Simulation summary

Task: estimate the r²SCAN result for CuPt2Sc [No. 123].
Answer: energy above hull (E_hull) 0.0 meV/atom, crystal binding energy relative to isolated atoms 5.77 eV per atom, electronic density of states at the Fermi level N(EF) 0.16 per eV per atom, bare linear specific-heat coefficient γb 1.52 mJ/(mol K²), ρ_calc 13.75 g/cm³ and energy of formation including the spin-orbit interaction -0.929 eV per atom